Computed values

When BNi4Y (P6/mmm, no. 191) is calculated with DFT-r2SCAN, the calculated density is 7.62 g/cm³, the energy above the convex hull of competing phases is -31 meV per atom, the E_coh per atom is 5.28 eV/atom and the DOS at EF is 0.38 per eV per atom.